PBEsol predicts that NbS [P-6m2] has a volume of the unit cell of 30.33 Å³ and a number of atoms in the cell of 2.
mBEEF predicts that TaNiGe2 [P4/mmm] has a volume of the unit cell of 56.60 Å³ and a number of atoms in the cell of 4.
r²SCAN+D3(BJ) gives monoclinic CuIrI6 [C2/m] a volume of the conventional unit cell (Z = 2) of 520.8 Å³.
PBEsol predicts that tetragonal MgPd5As [P4/mmm] has a unit cell volume of 108.0 Å³ and a number of formula units Z of 1.
PBEsol gives Ti4Rh4AsP3 [P-43m] a cell volume V of 187.7 Å³ and a number of atoms in the cell of 12.
PET-OMAD-S+D3(BJ) (machine-learned potential) gives rhombohedral NaSbTe2 [R-3m] a conventional cell volume (hexagonal axes) of 347.7 Å³, a number of formula units Z of 3 and a volume per atom of 28.98 Å³.
SevenNet-l3i5 (machine-learned potential) predicts that cubic Zn2FeSi [Fm-3m] (remark: not the ground state) has a cell volume V of 226.6 Å³, a number of atoms in the cell of 16 and a volume per atom of 14.16 Å³.
r²SCAN+rVV10 predicts that tetragonal Cs2Hg6S7 [P42nm] has a unit cell volume (30 atoms) of 818.7 Å³.
HSE03 gives Ti4Co7Ni [P2/m] a unit cell volume (12 atoms) of 141.4 Å³.
MACE-MPA-0 (machine-learned potential) predicts that BaSrCa3Te5 [Cm] has a cell volume of 722.6 Å³ and a number of atoms in the cell of 20.
PBE gives trigonal SrSi2 [P-3m1] a cell volume V (3 atoms) of 70.80 Å³ and a volume per atom of 23.60 Å³.
PET-OMat-S (machine-learned potential) predicts that monoclinic Ir4Pd4GeSi7 [Pm] has a unit cell volume of 240.1 Å³, a number of atoms in the cell of 16 and a volume per atom of 15.01 Å³.